1. AlB2-type MgB2: revPBE+D3 volume of the conventional unit cell 27.48 Å³, number of formula units Z 1
2. Ti4V2C3 in P31m: GGA-PBEsol unit cell volume 107.7 Å³, number of atoms in the cell 9